First-principles data

| crystal | space group | theory | free-carrier plasma energy [eV] |
|---|---|---|---|
| ZnSb3O8 | P-421m | r²SCAN, from the optical spectrum | 2.13 |
| sodium lithium telluride Na5Li2Te2 | P4/nmm | r²SCAN, from the optical spectrum | 2.70 |